{"formula": "AgY3SiS7", "sg": "P63", "case": "at 300 K", "xc": "r²SCAN", "median group velocity of heat-carrying phonons along the direction of highest thermal conductivity [km/s]": 2.1, "median heat-carrier lifetime in the most thermally conductive direction [ps]": 6.7}